LDA gives Hf₅Sn₃ (space group P6₃/mcm, no. 193) a volume of the conventional unit cell (Z = 2) of 331.8 Å³.

LDA predicts that Ni₂GeSb (space group P6̄m2, no. 187) has a cell volume V (Z = 1) of 59.60 Å³.

PET-OMAD-S (machine-learned potential) gives Ga5Al3Sb3As5 (space group P3m1) a cell volume of 399.1 Å³, a number of formula units Z of 1 and a volume per atom of 24.94 Å³.

r2SCAN predicts that HfZrW₂C₂N₂ (space group C2/m, no. 12) has a unit cell volume of 362.5 Å³ and a number of atoms in the cell of 32.